DFT results

LuNb₀.₆₅Ta₀.₃₅O₄ (space group C2/c), random alloy by r2SCAN => average nearest-neighbor distance d(Nb–O) 1.89 Å, average nearest-neighbor distance d(Ta–O) 1.90 Å
PbMn₂SnO₈ (space group Cmmm) by r²SCAN+U => √⟨u²⟩ per Cartesian component for Pb at 298 K 0.060 Å, √⟨u²⟩ per Cartesian component for Mn at 298 K 0.055 Å, √⟨u²⟩ per Cartesian component for Sn at 298 K 0.057 Å, √⟨u²⟩ per Cartesian component for O at 298 K 0.079 Å
VRh4Zn3 (space group Pmmm) by r2SCAN => average interband contribution to Im(ε) in the 800–2500 nm range 38
Ba5SrTe6 (space group C2/m), at 300 K by r²SCAN+rVV10 => intragranular κ_lat along the a axis (grain size 100 nm) 4.2 W m-1 K-1, intragranular κ_lat along the b axis (grain size 100 nm) 3.7 W m-1 K-1, intragrain lattice thermal conductivity along c for a grain size of 100 nm 4.2 W m-1 K-1
MgZr₃N (space group Cmcm) by r2SCAN => exothermicity of the reaction with Mg(s) 0.00 eV per Mg atom, first-step mass gain due to Mg uptake 0.0 %
Zr₄BN₃ (space group Pm-3m), at 8 gigapascals by HSE06 => cell volume per atom 12.1 Å^3/atom
ferrite (elemental iron) by PBE0 => Fe spin magnetic moment m_s 3.10 μ_B [measured: ordered moment 2.18 μB (for Fe, spin moment, 3d plus 4s, neutron diffraction)]
Sr₄FeNbO₈ (space group Cmmm) by HSE06 => largest absolute integrated magnetization in any Fe atomic sphere 4.02 μ_B, largest absolute integrated magnetization in any O atomic sphere 0.14 μ_B
YScOSe₂ (space group P4/nmm), T = 300 K by r2SCAN => κ_L along a 8.5 W m-1 K-1, phonon thermal conductivity along b 8.5 W m-1 K-1, c-axis lattice thermal conductivity 2.0 W m-1 K-1
Ti₆ZnSn (space group Pm-3), (221) slab by r2SCAN => specific surface energy 1.88 J m⁻²
Co₃Ga₃Ge (space group R-3m) by r2SCAN (remark: metallic, and in good metals electrons carry most of the heat) => bulk/shear modulus ratio 2.14, compressional wave velocity 5.62 km s⁻¹, shear-wave speed c_s 3.01 km s⁻¹, Debye sound velocity v_D 3.37 km s⁻¹, Debye temperature (Θ_D) 427 K, glass limit of κ_lat 1.2 W m-1 K-1
InAlPAs (space group Pmm2), ε_[001] = +1.5%, uniaxial by M05 => calculated band-gap energy 2.40 eV
InAl₃Te₄ (space group P6₃mc) by LDA => cell volume per atom 31.0 Å^3/atom
BaTa₂As₂O₁₁ (space group R-3m), under biaxial strain of +1.2% in the (11-20) plane by PET-MAD-S 1.6 (machine-learned potential) => cell volume per atom 15.8 Å^3/atom
Cu₂SiTe₃ (space group Cc) by r²SCAN+rVV10 => largest principal value of the r2SCAN BTE lattice thermal conductivity tensor at 300 K 7.20 W m-1 K-1
Mn₆Co₅Ge (space group P3m1), (11-20) slab by r2SCAN => specific surface energy 2.16 J m⁻²
AlH3 (space group Pnnm), at 300 K by r2SCAN => intragranular κ_lat along the a axis (grain size 100 nm) 4.8 W m-1 K-1, intragranular κ_lat along the b axis (grain size 100 nm) 7.3 W m-1 K-1, intragrain lattice thermal conductivity along c for a grain size of 100 nm 14 W m-1 K-1
Y₃Pt₃Ga₈ (space group C2/m) by r2SCAN => volume-normalised absorption cross-section of a small spherical particle in water over 400–700 nm 14 μm²/μm³, volume-normalised absorption cross-section of a small spherical particle in water over 700–1350 nm 3.9 μm²/μm³
CsLu₂F₇ (space group Cmmm) by r²SCAN shifted to the HSE06 gap => refractive index in the long-wavelength limit 1.49, electronic dielectric constant 2.23, real part of the complex refractive index at 589 nm 1.50, birefringence Δn at long wavelengths 0.005, birefringence at a wavelength of 589 nm 0.005, Abbe no. 100
gamma′-gallium monoselenide (space group R-3m) by r²SCAN+rVV10 and r²SCAN => average LO phonon energy 31 meV
Ca₂MgO₃ (space group P-3m1), holes by r²SCAN with spin–orbit coupling => absolute Seebeck coefficient S(T = 600 K) at doping level N = 1e+18 cm⁻³ 710 μV/K, absolute Seebeck coefficient S(T = 600 K) at doping level N = 1e+19 cm⁻³ 513 μV/K, absolute Seebeck coefficient S(T = 600 K) at doping level N = 1e+20 cm⁻³ 323 μV/K, absolute Seebeck coefficient S(T = 600 K) at doping level N = 1e+21 cm⁻³ 165 μV/K
NiAuIn4 (space group P4/mmm) by vdW-DF-cx (remark: doubtful: the cell and its end members may not have kept one structure) => alloy formation enthalpy from the Fm-3m parent compounds AuIn₂ and NiIn₂ 5.816 meV per atom
K2Sn2TeSe5 (space group P1) by AK13 (remark: doubtful) => m_h* (harmonic average over directions) 2.071 m₀
SrSn₂ (space group C2/m) by PET-OMAD-S (machine-learned potential) => VRH shear modulus G 15.67 GPa, VRH Young's modulus 40.95 GPa, maximum phonon frequency at Γ (simulation cell) 161.8 cm-1, Poisson's ratio (Voigt–Reuss–Hill average) 0.307, longitudinal wave speed c_L in a polycrystal 3.166 km s⁻¹, transverse acoustic velocity v_T in polycrystalline form 1.672 km s⁻¹
AgCuGeSe3 (space group Cc), electrons by r²SCAN with spin–orbit coupling (remark: The undoped crystal's own electrons and holes change the coefficient by 10 μV/K or more up to 10¹⁸ per cm³ at 300 K, up to 10¹⁹ at 600 K and up to 10²⁰ at 900 K, and the second set's often at heavier doping and lower temperature too. Those values hang on the gap, and on giving electrons and holes the same relaxation time. r2SCAN usually makes a gap too narrow. HSE06 gives these bands a gap of 0.41 eV) => absolute Seebeck coefficient S(T = 300 K) at doping level N = 1e+18 cm⁻³ -93 μV/K, absolute Seebeck coefficient S(T = 300 K) at doping level N = 1e+19 cm⁻³ -78 μV/K, absolute Seebeck coefficient S(T = 300 K) at doping level N = 1e+20 cm⁻³ -62 μV/K
Ag₂GeTe₃ (space group Cmc2₁) by r2SCAN => cell volume per atom 31.4 Å^3/atom
AgCrIrO₆ (space group P-31c) by r2SCAN => unscreened plasma frequency 1.33 eV, root-mean-square Fermi velocity 1.26 ×10⁵ m/s, ρ_0λ product 38.5 ×10⁻¹⁶ Ω m², minimum plasma frequency 1.16 eV, maximum plasma frequency 1.40 eV, best-axis ρλ 35.3 ×10⁻¹⁶ Ω m²
Cs2Sb4O7 (space group P-1) by r2SCAN => average Bader volume of Cs 38.3 Å³, average Bader volume of Sb 23.3 Å³, average Bader volume of O 16.7 Å³
YPtAl (space group Pnma), (001) slab, top layer Y, then Pt by r2SCAN => workfunction 3.20 eV
L12 YPt3 (space group Pm-3m), (100) surface, ending in 2 Pt over YPt by r2SCAN => workfunction 5.22 eV
CsAgCl2 (space group P4/nmm) by PBEsol => ΔE_f -1.27 eV per atom
Co₄Ir₂Ni₃ (space group C2/m) by r2SCAN => net spin moment 1.29 μ_B/atom